With r²SCAN, we obtain for Sm3AuO6 [P-1] a frequency of the strongest IR mode of 316 cm⁻¹, an infrared intensity IIR of the strongest IR-active phonon of 1291 km/mol, a total infrared intensity of 7541 km/mol and a max. polar LO freq. of 670 cm⁻¹. With r²SCAN, we obtain for CaPb2UO6 [P21/c] a frequency of the strongest IR mode of 454 cm⁻¹, an infrared intensity IIR of the strongest IR-active phonon of 1164 km/mol, a total infrared intensity of 9113 km/mol and a max. polar LO freq. of 649 cm⁻¹.